Computed values

Crystal & Symmetry & Theory & Largest atomic moment [μB] & Magnetisation [T] & Size of the spin polarisation at Fermi level [%] & Lead of parallel spins over the best other order [meV per magnetic atom] \\
\hline
CaFe$_{2}$Ni$_{3}$ & P6/mmm & r2SCAN meta-GGA & 3.00 & 1.03 & 35 & 71 \\
cobalt(IV) oxide & Pnnm & r2SCAN+U & 0.36 & 0.47 & 100 & 25 \\